monoclinic Sn3Ag7 in #12; r2SCAN+rVV10; net magnetic moment per formula unit 0.00 μB
monoclinic Tl10Na2O5I2 in #12; r2SCAN+rVV10; magnetic moment 0.00 μB/formula unit
alpha-BeCl2 in Ibam; HSE06+D3; total spin moment per formula unit 0.00 μB
alpha-Bi2O3 in P21/c; r2SCAN+rVV10; magnetic moment 0.00 μB per formula unit
Sr3GeH2 in Cmcm; r2SCANh; magnetic moment per formula unit 0.00 μB
tetragonal RuNb2 in #139; r²SCAN; total spin moment per formula unit 0.00 μB
monoclinic HgPbAg2Te3S in #8; r2SCAN+rVV10; total magnetic moment 0.00 μB/formula unit
monoclinic NbLaSr2O6 in #7; r²SCAN; total magnetic moment 0.00 μB/formula unit
cubic SnMnCo2 in #225; r2SCANh (remark: in its own antiferromagnetic order); total magnetic moment 0.00 μB/formula unit
tetragonal MgHo2 in #139; r2SCAN+rVV10 (remark: 4f moments left out); magnetic moment 1.0 μB/formula unit
tetragonal manganese mononitride; optPBE-vdW; net magnetic moment per formula unit 0.00 μB
RbSrPd4 in F-43m; LDA; total magnetic moment per formula unit 0.00 μB